Calculated properties

orthorhombic HfTi2Sn in Cmcm was studied in r²SCAN, where its absolute value of the nuclear quadrupole coupling constant of titanium equals 29.1 MHz, its frequency of the uppermost Ti NQR line equals 6.09 MHz, its principal EFG component Vzz at the Sn site equals 3.96 ×10²¹ V/m² and its Sn quadrupolar asymmetry parameter ηQ equals 0.88. monoclinic ZrNbNi in P21/m was studied in r²SCAN, where its absolute value of the nuclear quadrupole coupling constant of niobium equals 58.4 MHz, its frequency of the uppermost Nb NQR line equals 9.61 MHz, its principal EFG component Vzz at the Ni site equals 4.71 ×10²¹ V/m², its Ni quadrupolar asymmetry parameter ηQ equals 0.19, its absolute value of the nuclear quadrupole coupling constant of nickel equals 18.5 MHz and its frequency of the uppermost Ni NQR line equals 9.29 MHz. Within r2SCAN+rVV10, triclinic C14H13CoNO7 in P-1 is found to have an absolute value of the nuclear quadrupole coupling constant of cobalt of 109 MHz and a frequency of the uppermost Co NQR line of 22.0 MHz. Within r²SCAN, tetragonal Pd2AlBi in P4/mmm is found to have an absolute value of the nuclear quadrupole coupling constant of aluminum of 3.32 MHz, a frequency of the uppermost Al NQR line of 0.996 MHz, a principal EFG component Vzz at the Bi site of 11.2 ×10²¹ V/m², a Bi quadrupolar asymmetry parameter ηQ of 0.00, an absolute value of the nuclear quadrupole coupling constant of bismuth of 114 MHz and a frequency of the uppermost Bi NQR line of 19.1 MHz. Within r2SCAN+rVV10, trigonal KNaNbBr6 in P-31c is found to have an absolute value of the nuclear quadrupole coupling constant of sodium of 0.530 MHz, a frequency of the uppermost Na NQR line of 0.267 MHz, a principal EFG component Vzz at the Nb site of 13.6 ×10²¹ V/m², a Nb quadrupolar asymmetry parameter ηQ of 0.02, an absolute value of the nuclear quadrupole coupling constant of niobium of 106 MHz and a frequency of the uppermost Nb NQR line of 17.6 MHz. Within r²SCAN, monoclinic Na2Cr2HfS6 in C2/m is found to have an absolute value of the nuclear quadrupole coupling constant of chromium of 2.90 MHz, a frequency of the uppermost Cr NQR line of 1.50 MHz, a principal EFG component Vzz at the Hf site of 3.99 ×10²¹ V/m², a Hf quadrupolar asymmetry parameter ηQ of 0.91, an absolute value of the nuclear quadrupole coupling constant of hafnium of 325 MHz and a frequency of the uppermost Hf NQR line of 63.5 MHz. ZrNb2Al5 in I4/mmm was studied in r²SCAN, where its absolute value of the nuclear quadrupole coupling constant of niobium equals 34.8 MHz and its frequency of the uppermost Nb NQR line equals 5.80 MHz. Within r²SCAN, SrRuIrB2 in I-4m2 is found to have an absolute value of the nuclear quadrupole coupling constant of ruthenium of 150 MHz, a frequency of the uppermost Ru NQR line of 45.1 MHz, a principal EFG component Vzz at the B site of 1.81 ×10²¹ V/m², an absolute value of the nuclear quadrupole coupling constant of boron of 1.77 MHz and a frequency of the uppermost B NQR line of 0.887 MHz. Within r²SCAN, tetragonal LaCuGeF in P4/nmm is found to have an absolute value of the nuclear quadrupole coupling constant of copper of 1.50 MHz, a frequency of the uppermost Cu NQR line of 0.752 MHz, a principal EFG component Vzz at the Ge site of 4.10 ×10²¹ V/m², a Ge quadrupolar asymmetry parameter ηQ of 0.00, an absolute value of the nuclear quadrupole coupling constant of germanium of 19.4 MHz and a frequency of the uppermost Ge NQR line of 3.24 MHz. hexagonal Ta2V3Cu in P63/mmc was studied in r²SCAN, where its absolute value of the nuclear quadrupole coupling constant of vanadium equals 4.22 MHz, its frequency of the uppermost V NQR line equals 0.876 MHz, its principal EFG component Vzz at the Cu site equals 1.79 ×10²¹ V/m², its Cu quadrupolar asymmetry parameter ηQ equals 0.00, its absolute value of the nuclear quadrupole coupling constant of copper equals 9.54 MHz and its frequency of the uppermost Cu NQR line equals 4.77 MHz. Within r²SCAN, hexagonal La2RuRh3 in P63/mmc is found to have an absolute value of the nuclear quadrupole coupling constant of ruthenium of 34.0 MHz, a frequency of the uppermost Ru NQR line of 10.2 MHz, a principal EFG component Vzz at the Rh site of -8.30 ×10²¹ V/m² and a Rh quadrupolar asymmetry parameter ηQ of 0.17. Within r²SCAN, monoclinic RbBiTi2O6 in C2/c is found to have an absolute value of the nuclear quadrupole coupling constant of bismuth of 485 MHz, a frequency of the uppermost Bi NQR line of 80.6 MHz, a principal EFG component Vzz at the Ti site of -3.36 ×10²¹ V/m², a Ti quadrupolar asymmetry parameter ηQ of 0.23, an absolute value of the nuclear quadrupole coupling constant of titanium of 20.1 MHz and a frequency of the uppermost Ti NQR line of 4.27 MHz. Within r²SCAN, tetragonal VMn2Zn in P4/mmm is found to have an absolute value of the nuclear quadrupole coupling constant of manganese of 15.4 MHz, a frequency of the uppermost Mn NQR line of 4.61 MHz, a principal EFG component Vzz at the Zn site of -4.04 ×10²¹ V/m², a Zn quadrupolar asymmetry parameter ηQ of 0.00, an absolute value of the nuclear quadrupole coupling constant of zinc of 11.9 MHz and a frequency of the uppermost Zn NQR line of 3.58 MHz. tetragonal MnPd5Al in P4/mmm was studied in r²SCAN, where its absolute value of the nuclear quadrupole coupling constant of aluminum equals 1.58 MHz and its frequency of the uppermost Al NQR line equals 0.475 MHz. Within r²SCAN, orthorhombic CaLaGa3 in Cmcm is found to have an absolute value of the nuclear quadrupole coupling constant of lanthanum of 15.0 MHz and a frequency of the uppermost La NQR line of 3.21 MHz. tetragonal Au5GeBi in P4/mmm was studied in r²SCAN, where its absolute value of the nuclear quadrupole coupling constant of bismuth equals 120 MHz and its frequency of the uppermost Bi NQR line equals 20.1 MHz. orthorhombic La3InSb in Fmmm was studied in r2SCAN+rVV10, where its absolute value of the nuclear quadrupole coupling constant of antimony equals 67.7 MHz and its frequency of the uppermost Sb NQR line equals 20.0 MHz. Within r²SCAN, monoclinic LaRuZn11 in C2/m is found to have an absolute value of the nuclear quadrupole coupling constant of ruthenium of 23.6 MHz and a frequency of the uppermost Ru NQR line of 7.05 MHz. Within r²SCAN, hexagonal InNbS2 in P-6m2 is found to have an absolute value of the nuclear quadrupole coupling constant of niobium of 28.9 MHz, a frequency of the uppermost Nb NQR line of 4.82 MHz, a principal EFG component Vzz at the S site of -0.25 ×10²¹ V/m², a S quadrupolar asymmetry parameter ηQ of 0.00, an absolute value of the nuclear quadrupole coupling constant of sulfur of 0.413 MHz and a frequency of the uppermost S NQR line of 0.206 MHz. monoclinic Ni2PdCu5 in C2/m was studied in r²SCAN, where its absolute value of the nuclear quadrupole coupling constant of palladium equals 17.8 MHz and its frequency of the uppermost Pd NQR line equals 5.07 MHz. monoclinic CoPd2Te4 in C2/m was studied in r²SCAN, where its absolute value of the nuclear quadrupole coupling constant of palladium equals 9.61 MHz and its frequency of the uppermost Pd NQR line equals 2.59 MHz. monoclinic Cu2HgGeTeS3 in Cm was studied in r²SCAN, where its absolute value of the nuclear quadrupole coupling constant of germanium equals 7.22 MHz, its frequency of the uppermost Ge NQR line equals 1.20 MHz, its principal EFG component Vzz at the Te site equals 42.0 ×10²¹ V/m² and its Te quadrupolar asymmetry parameter ηQ equals 0.94. Within r²SCAN, orthorhombic LaMgNi10 in Pmmm is found to have an absolute value of the nuclear quadrupole coupling constant of magnesium of 8.34 MHz and a frequency of the uppermost Mg NQR line of 2.49 MHz. Within r2SCAN+rVV10, orthorhombic EuBiSb in Cmcm is found to have an absolute value of the nuclear quadrupole coupling constant of bismuth of 698 MHz, a frequency of the uppermost Bi NQR line of 116 MHz, a principal EFG component Vzz at the Sb site of -38.4 ×10²¹ V/m², a Sb quadrupolar asymmetry parameter ηQ of 0.39, an absolute value of the nuclear quadrupole coupling constant of antimony of 505 MHz and a frequency of the uppermost Sb NQR line of 147 MHz.